Calculated properties

compound & symmetry & experiment & method & remark & bulk over shear modulus & longitudinal sound speed [km/s] & transverse sound speed [km/s] & mean sound speed [km/s] & Debye temperature [K] & minimum lattice thermal conductivity [W/(m K)] \\
\hline
Sr3SiO5 & I4/mcm, No. 140 & - & DFT (r2SCAN) & - & 1.68 & 5.95 & 3.43 & 3.81 & 468 & 1.2 \\
Pd7B3 & P6_3mc, No. 186 & - & DFT (r2SCAN) & metallic, and in good metals electrons carry most of the heat & 3.36 & 5.01 & 2.31 & 2.61 & 336 & 1.0 \\
CsCl-type CsAu & - & Debye temperature 72 K (CsCl type, from Moessbauer data, at 1 bar, Au-197 Moessbauer) & DFT (r2SCAN) & - & 1.75 & 1.88 & 1.07 & 1.19 & 104 & 0.19 \\
CaSn3Se4 & Pm, No. 6 & - & r2SCAN+rVV10 & - & 1.88 & 3.50 & 1.96 & 2.18 & 216 & 0.46 \\
La2ScSi2 & P4/mbm, No. 127 & - & DFT (r2SCAN) & metallic, and in good metals electrons carry most of the heat & 1.48 & 5.24 & 3.12 & 3.46 & 349 & 0.74 \\
Y4PS2 & C2/m, No. 12 & - & DFT (r2SCAN) & metallic, and in good metals electrons carry most of the heat & 1.72 & 5.54 & 3.17 & 3.52 & 363 & 0.79 \\
Pd5AgAl6 & P2/m, No. 10 & - & DFT (r2SCAN) & metallic, and in good metals electrons carry most of the heat & 2.97 & 5.50 & 2.65 & 2.98 & 364 & 1.0 \\
C11H13FN2O5 & P-1 & - & r2SCAN+rVV10 & - & 2.11 & 4.34 & 2.34 & 2.61 & 380 & 1.2 \\
Co2InSnO6 & R3, No. 146 & - & r2SCAN+U & - & 2.29 & 6.47 & 3.40 & 3.80 & 511 & 1.5 \\
SrCu3Zn2 & Cmcm, No. 63 & - & DFT (r2SCAN) & metallic, and in good metals electrons carry most of the heat & 2.60 & 4.08 & 2.06 & 2.31 & 265 & 0.68 \\
Bi2AsS2 & C2/m, No. 12 & - & r2SCAN+rVV10 & - & 1.69 & 3.09 & 1.78 & 1.97 & 199 & 0.42 \\
CuC2S2O6F6 & P-1 & - & r2SCAN+rVV10 & - & 1.69 & 3.59 & 2.07 & 2.29 & 297 & 0.81 \\
Rh4Zn2GaSi & P4/mmm, No. 123 & - & DFT (r2SCAN) & metallic, and in good metals electrons carry most of the heat & 2.31 & 5.86 & 3.07 & 3.43 & 434 & 1.2 \\
Ho6MnTe2 & P-62m, No. 189 & - & r2SCAN+rVV10 & metallic, and in good metals electrons carry most of the heat & 1.68 & 3.47 & 2.00 & 2.22 & 222 & 0.47 \\
ScMg2Bi & P4/mmm & - & DFT (r2SCAN) & metallic, and in good metals electrons carry most of the heat & 2.57 & 3.73 & 1.89 & 2.11 & 220 & 0.51 \\
Bi2MgSe4 & Fd-3m, No. 227 & - & r2SCAN+rVV10 & - & 3.53 & 3.48 & 1.58 & 1.78 & 172 & 0.39 \\